First-principles data

hybrid DFT (HSE06) gives Li on the Tl site in TlLiS [P4/nmm] (remark: further charges may be stable) a (+2/0) charge transition level above the VBM of 0.16 eV and a (+2/0) charge transition level below the CBM of 1.35 eV.

DFT (r2SCAN) gives NiPdCuSb [F-43m] a reflectivity (450 nm) of 49 %, a reflectivity (550 nm) of 42 %, a reflectivity (633 nm) of 34 % and a reflectivity (650 nm) of 36 %.

r²SCAN+rVV10 gives melt-quenched amorphous Al-Si-O-N (cation ratio Al:Si = 51:49, N/(N+O) = 0.43) (remark: a learned potential made the glass; this method failed its lab check; its conductivities tend to be low) a thermal conductivity at 600 K from Allen-Feldman theory of 1.61 W/(m·K).

r²SCAN+rVV10 gives Sn2AgSbTe4 [P2/m] a DOS(EF) of 0.17 per eV per atom.

r²SCAN+rVV10 gives CoAl(110) on top of Ta-ended TaN(0001) (ε-TaN type) a separation work of 5.23 J/m^2, a work of adhesion (lesser of the work of separation and twice the metal surface energy) of 5.23 J/m^2, a contact angle θ of 17 deg and an equilibrium interface separation deq of 2.05 Å.

r²SCAN+rVV10 predicts that Ni3P(101) (I-4) grown on AlTaO4(010) (Pbcn) has a shortest interatomic distance across the interface of 1.97 Å and an interface dipole of 0.704 eV.

the learned potential PET-OMATPES, at its own relaxed structure and not DFT's gives Th5NiN4 [Cmcm] a MLIP-relaxed volume of 18.07 Å3/atom, a formation energy from a machine learning potential at its own optimized geometries of -1.445 eV per atom and an energy relative to competing phases from a machine-learning potential at its own optimized geometries of 26 meV/atom.

hybrid DFT (HSE06) gives ZnCuIrZr [I-4m2] a lowest optical-branch frequency at the BZ center (negative for an imaginary mode) of 121.6 cm-1.